Simulation summary

Calculations on Sr2Ir2In [C2/c] with DFT (r2SCAN) yield a states at Fermi level with spin-orbit coupling of 0.63 per eV per atom.